DFT results

Crystal & Space group & Theory & Calculated minimum direct band gap (G0W0+SOC) [eV] & Calculated energy of the minimum direct gap above E$_g$ in G₀W₀ with SO coupling [eV] \\
\hline
Zn$_2$NI & Pnma & G0W0@r2SCAN (with r2SCAN's spin-orbit coupling added) & 3.26 & 0.07 \\
Zn2SiSe4 & I-4 & G0W0@r2SCAN (with r2SCAN's spin-orbit coupling added) & 3.15 & 0.00 \\
ZnB2Se4 & Pc & G0W0@r2SCAN (with r2SCAN's spin-orbit coupling added) & 3.37 & 0.00 \\
antifluorite Mg$_2$Ge & Fm$\bar{3}$m & G0W0@r2SCAN (with r2SCAN's spin-orbit coupling added) & 1.87 & 1.18 \\